Task: estimate the r2SCAN+D3(BJ) result for hafnium niobium telluride (HfNb<sub>2</sub>Te<sub>6</sub>) in P-31m.
Answer: E<sub>f</sub> -0.64 eV atom⁻¹

Task: estimate the PBE0 result for LiY(SeO<sub>4</sub>)<sub>2</sub> in I-4.
Answer: E<sub>f</sub> -1.55 eV atom⁻¹

Task: estimate the DFT-HSE06 result for cadmium tungsten sulfide (CdWS<sub>4</sub>) in I4<sub>1</sub>/a.
Answer: E<sub>f</sub> -0.44 eV atom⁻¹

Task: estimate the DFT-r2SCAN result for InGaGeS in I2<sub>1</sub>2<sub>1</sub>2<sub>1</sub>.
Answer: E<sub>f</sub> -0.35 eV atom⁻¹

Task: estimate the r2SCAN+U result for LaCeBr6 in P-6.
Answer: E<sub>f</sub> -2.27 eV atom⁻¹

Task: estimate the DFT-r2SCAN result for intermetallic TaMn<sub>2</sub>Pt<sub>9</sub> in P4/mmm.
Answer: E<sub>f</sub> -0.62 eV atom⁻¹

Task: estimate the DFT-r2SCAN result for barium nickel bromide (BaNiBr<sub>6</sub>) in R-3m.
Answer: E<sub>f</sub> -1.22 eV atom⁻¹

Q: What does DFT-r2SCAN give for Os<sub>2</sub>GeSi<sub>2</sub> in Pbcn?
A: The E<sub>f</sub> is -0.33 eV atom⁻¹.

Task: estimate the DFT-HSE06 result for intermetallic Sc<sub>4</sub>RhCo<sub>2</sub>Hg in R-3m (remark: doubtful).
Answer: E<sub>f</sub> -0.70 eV atom⁻¹

Q: What does DFT-r2SCAN give for ordered CdSe<sub>0.2</sub>S<sub>0.8</sub> in I-4?
A: The E<sub>f</sub> is -0.80 eV atom⁻¹.

Task: estimate the DFT-r2SCAN result for Sr3NiZn2Sb4 in P21/m (no spin).
Answer: E<sub>f</sub> -0.75 eV atom⁻¹

Task: estimate the r2SCAN+rVV10 result for sodium silver yttrium bromide (NaAg<sub>2</sub>YBr<sub>6</sub>) in R3.
Answer: E<sub>f</sub> -1.37 eV atom⁻¹

Q: What does SOGGA give for Ta<sub>6</sub>CN<sub>5</sub> in P-6m2?
A: The E<sub>f</sub> is -1.20 eV atom⁻¹.

Q: What does DFT-r2SCAN give for SrRh2Cu3 in Cmcm?
A: The E<sub>f</sub> is -0.08 eV atom⁻¹.

Task: estimate the DFT-r2SCAN result for intermetallic Hf<sub>2</sub>MnCo in P4/mmm.
Answer: E<sub>f</sub> -0.21 eV atom⁻¹

Q: What does r2SCAN+rVV10 give for ZnAlPO in P4/nmm?
A: The E<sub>f</sub> is -1.39 eV atom⁻¹.